Calculated properties

Crystal	Symmetry	Functional	Result	experiment
Co-Ni-Ir compound Co3Ni2Ir3	C2/m	DFT (r2SCAN)	distance to the convex hull 84 meV per atom; cohesive energy Ec 5.54 eV/atom; total density of states (TDOS) at EF 1.13 per eV per atom; γ_band 21.28 mJ/(mol K²); theoretical density 14.7 g/cm^3; DFT+SOC formation energy 0.060 eV/atom	-
Ti-Ta-Al compound Ti9Ta4Al11	Cmmm	DFT (r2SCAN)	distance to the convex hull 69 meV per atom; cohesive energy Ec 5.07 eV/atom; total density of states (TDOS) at EF 0.53 per eV per atom; γ_band 30.0 mJ/(mol K²); theoretical density 6.11 g/cm^3; DFT+SOC formation energy -0.338 eV/atom	-
thorium silver carbide Th3AgC	Cmcm	DFT (r2SCAN)	distance to the convex hull 0.0 meV per atom; cohesive energy Ec 5.91 eV/atom; total density of states (TDOS) at EF 0.77 per eV per atom; γ_band 9.10 mJ/(mol K²); theoretical density 10.83 g/cm^3; DFT+SOC formation energy -0.262 eV/atom	-
tantalum cobalt silicide TaCoSi	Cmcm	PBEsol+DMFT	γ 5.352 mJ/(mol K²)	-
YPtZnGe2	I-4m2	DFT (r2SCAN)	distance to the convex hull 49 meV per atom; cohesive energy Ec 4.53 eV/atom; total density of states (TDOS) at EF 0.20 per eV per atom; γ_band 2.35 mJ/(mol K²); theoretical density 9.14 g/cm^3; DFT+SOC formation energy -0.707 eV/atom	-
silver bismuth fluoride AgBi2F12	P-1	r2SCAN+rVV10	S_vib(50 K) 60 J/(mol K); S_vib(100 K) 156 J/(mol K); S_vib(200 K) 315 J/(mol K); S_vib(298 K) 435 J/(mol K); S_vib(600 K) 674 J/(mol K); S_vib(1000 K) 860 J/(mol K)	-
Nb-Be compound NbBe3	R-3m	DFT (r2SCAN)	distance to the convex hull 0.0 meV per atom; cohesive energy Ec 4.72 eV/atom; total density of states (TDOS) at EF 0.29 per eV per atom; γ_band 2.76 mJ/(mol K²); theoretical density 4.74 g/cm^3	density = 4.726 g/cm³ (X-ray density)
Ta-Nb compound Ta6Nb	R-3	PBEsol+DMFT	γ 23.352 mJ/(mol K²)	-